First-principles data

We ran r2SCAN+rVV10 on Ir(111) on IrO2(101) (rutile structure) and found that its work of separation is 2.70 J/m², its work of adhesion (at most twice the metal's surface energy) is 2.70 J/m², its contact angle is 94 degrees and its spacing is 1.71 Å.
We ran r2SCAN meta-GGA on the 121Sb Mössbauer parameters of Sc6Sb3As2Te [C2/m, monoclinic] and found that its mean isomer shift against InSb is 1.33 mm/s.
We ran r2SCAN meta-GGA on AgCuF6 [R-3, rhombohedral] (evaluated at temperature T = 600 K) and found that its frequency below which heat is carried in 100 nm grains (50%) is 67 cm-1 and its frequency below which heat is carried in 100 nm grains (90%) is 230 cm-1.
We ran r2SCAN+rVV10 on Sr2BiSb2 [Immm, orthorhombic] and found that its field gradient Vzz (Sr) is 1.86 ×10²¹ V/m², its field gradient's asymmetry (Sr) is 0.11, its quadrupole coupling size (Sr) is 13.7 MHz, its highest NQR line (Sr) is 2.28 MHz, its field gradient Vzz (Bi) is -126 ×10²¹ V/m² and its field gradient's asymmetry (Bi) is 0.46.
When AlTi3N2 [P63/mmc] is calculated with r2SCAN with the coupling to phonons, the Sommerfeld coefficient γ in r2SCAN, with any correction for spin-orbit coupling is 10.32 mJ/(mol K²).
We ran r2SCAN meta-GGA on Sc6Zn2Al3In [I4mm, tetragonal] and found that its formation energy is -0.48 eV/atom.
When Tl at the Ti position in amorphous Ti33.33O66.67 is calculated with HSE06 hybrid DFT (remark: this method failed its lab check; a learned potential made the glass), the standard deviation over sites of the transition level above valence band (0/-1) is 0.14 eV, the standard deviation over sites of the transition level above valence band (-1/-2) is 0.25 eV, the standard deviation over sites of the transition level above valence band (-2/-3) is 0.62 eV and the standard deviation over sites of the transition level above valence band (-1/-3) is 0.41 eV.
When a random alloy of In0.375Ga0.625Se [R3m] is calculated with r2SCAN+rVV10, the volume is 26.4 Å³/atom.